[DFT (r2SCAN)] hexagonal HfN (P6_3/mmc): theoretical density = 13.74 g/cm3, cohesive energy per atom = 7.49 eV per atom, N(EF) = 0.099 per eV per atom [experimental value: HfN (Fm-3m): cohesive energy = 371 kcal/mol; HfN (cubic, Fm-3m): density = 13.8 g/cm³ (298 K)]
[DFT (r2SCAN)] monoclinic RhBiSr2O6 (C2/m): electron DOS effective mass = 2.2 mₑ, 300 K effective density of conduction-band states NC = 8.4e+19 cm⁻³, ΔE to next CB = 2.01 eV, hole mass = 2.0 mₑ, density of states effective mass of holes = 2.1 mₑ, effective density of states in the valence band at 300 K = 7.8e+19 cm⁻³
[DFT (r2SCAN)] monoclinic Ni2CaB2 (C2/c): reflectance (λ = 450 nm) = 51 %, reflectance (λ = 550 nm) = 50 %, reflectance (λ = 633 nm) = 51 %, reflectance (λ = 650 nm) = 52 %
[r2SCAN+U] rhombohedral FeLuO3 (R3c): calculated band gap = 3.0 eV [experimental value: FeLuO3 (orthorhombic perovskite, Pnma): optical gap = 2.06 eV (powder, direct-transition Tauc fit, UV-vis absorbance)]
[r2SCAN+rVV10] cubic CoSi(111)/tetragonal Hf2Ge(112): ideal work of separation = 4.06 J/m2, minimum distance across the interface d_min = 2.21 Å, contact potential difference Φ(film) − Φ(substrate) = 1.36 eV
[r2SCAN+rVV10] Na4Bi3InTe8 (R-3m): calculated band gap = 0.6 eV
[hybrid DFT (HSE06)] monoclinic AgKRbAs (P2_1/m) (remark: doubtful): hole effective mass (harmonic mean over directions) = 2.631 mₑ
[DFT (r2SCAN)] tetragonal Ru4Nb3Ta (P4/mmm): L* (CIELAB colour) = 79, CIE 1976 a* coordinate = 2, colour coordinate b* = -5, CIELAB chroma C* = 5